compound  space group  case  functional  remark  result
(Al2O3)0.496(SiO2)0.374(Y2O3)0.13 glass  -  -  r²SCAN+rVV10  a learned potential made the glass  mean Born charge (Al) 2.72 e; mean Born charge (O) -1.83 e; mean Born charge (Si) 3.14 e; mean Born charge (Y) 3.58 e
triclinic C16H4Br4N4  P-1  -  HSEsol  doubtful  hole mass (harmonic mean over directions) 1.020 m_e
Zr5Bi3S  P63/mcm  -  r²SCAN  -  interband ε2 (3 eV) 12; interband ε2 (5 eV) 13
trigonal Pb3Sn3S4Se2  P3m1  under uniaxial strain of +1% in the [0001] direction  N12  -  lowest optical phonon at the zone centre (negative if imaginary) 18.16 cm⁻¹
monoclinic CuPdCl6  C2/m  -  r²SCAN+U+rVV10  -  nearest neighbours (Cu–Cl) 2.29 Å; nearest neighbours (Pd–Cl) 2.33 Å
KCdN3O6  R3  neutral N vacancy, 33-atom cell  r²SCAN+D3(BJ)  -  net spin moment of the cell 1 μB; largest spin moment on one atom 0.387 μB
Ba4Bi3InO12  Im-3m  -  r²SCAN  metallic, and in good metals electrons carry most of the heat  bulk over shear modulus 1.69; longitudinal sound speed 5.36 km/s; transverse sound speed 3.08 km/s; mean sound speed 3.43 km/s; Debye temperature 405 K; minimum lattice thermal conductivity 1.0 W/(m K)
triclinic C7H14ClNS2Sn  P-1  -  r²SCAN+rVV10  -  elastic constant (C44) 6.1 GPa; elastic constant (C55) 5.9 GPa; elastic constant (C66) 6.6 GPa; elastic constant (C14) 2.4 GPa; elastic constant (C15) 1.2 GPa; elastic constant (C16) 2.1 GPa